Crystal	Symmetry	Functional	E_f [eV atom⁻¹]
GeCl2	Pnnm	rev-vdW-DF2	-0.92
Li3La	Fm-3m	PBEsol	0.23
TiTa2C3	P-3m1	PBEsol	-0.80
LaNi2B2C (lanthanum nickel borocarbide)	I4/mmm	r²SCAN	-0.47